GaAl2As2P (I-4m2)
functional: DFT-PBEsol
cell volume V: 263.4 Å³
number of formula units Z: 2

K5Ni4Fe2O16 (P-3m1)
functional: DFT-r2SCAN
cell volume V: 412.8 Å³
number of formula units Z: 1
volume per atom: 15.29 Å³

In3GaS3Se3 (R3)
functional: DFT (LDA)
cell volume V (hexagonal axes): 667.1 Å³
number of atoms in the cell: 30

YHBrI (P6_3mc)
functional: PET-OMAD-S+D3(BJ) (machine-learned potential)
cell volume V (8 atoms): 177.5 Å³

Li3SrReN3 (R-3)
functional: DFT-r2SCAN
cell volume V (hexagonal axes, Z = 6): 582.7 Å³

3R-silver indium oxide
functional: DFT-HSE06
cell volume V (hexagonal axes): 177.6 Å³
number of atoms in the cell: 12

CSi2 (Cm)
functional: DFT (LDA)
cell volume V: 312.3 Å³
number of atoms in the cell: 24
volume per atom: 13.01 Å³

rubidium tetraperoxomolybdate(VI) (P2_1/c)
functional: r²SCANh
cell volume V: 706.6 Å³
number of atoms in the cell: 44